At the HSE06 level, V12O29 [P-1, triclinic] shows a calculated minimum vertical gap between the valence and conduction bands of 1.46 eV.

According to r2SCAN, YCu2ScO2Se2 [P4mm, tetragonal] (remark: signs depend on the cell's orientation) has a linear electro-optic coefficient r51 of 5.60 pm/V, a linear electro-optic coefficient r13 of 2.02 pm/V and a linear electro-optic coefficient r33 of 0.02 pm/V.

At the r²SCAN-L level, Fe2Pt [P-3m1, trigonal] shows an average volume per atom of 13.5 Å³ per atom.

At the r²SCAN+rVV10 level, BiF5 [I4/m] shows an a-axis CTE at 300 K of 65.0 10⁻⁶/K, an αb (300 K) of 65.0 10⁻⁶/K and a linear thermal expansion coefficient along the c axis at 300 K of 3.1 10⁻⁶/K.